DFT results

| formula | symmetry | system | functional | result |
|---|---|---|---|---|
| orthorhombic MgTiN<sub>2</sub> | #62 | at 300 K | r2SCAN | phononic part of the thermal conductivity for heat flow along the crystallographic a axis 14 W/m·K; κ<sub>ph</sub> ∥ b 36 W/m·K; κ<sub>ph</sub> ∥ c 14 W/m·K |
| rhombohedral MgCoFe<sub>4</sub>O<sub>8</sub> | #160 | at 600 K | r2SCAN+U | lattice heat conductivity 8.4 W/m·K; phonon thermal conductivity of the isotopically pure crystal 8.5 W/m·K; phonon thermal conductivity for a grain size of 100 nm 5.3 W/m·K; lattice heat diffusivity 2.3 mm²/s; constant-volume heat capacity 3.62 MJ/(m³ K); heat-capacity-weighted relative anharmonic linewidth (% of phonon frequency) 3.8 |